First-principles data

- trigonal Se4 Sn2 Te2 Zr1 (P3m1, trigonal): r²SCAN-L density of states within about 0.2 eV of the Fermi level 0.143 states/eV per atom
- CuIn2Bi (R3m), at 3 GPa: GGA-PBEsol density of states within about 0.2 eV of the Fermi level 0.420 states/eV per atom, mean Fermi velocity 9.436 10⁵ m/s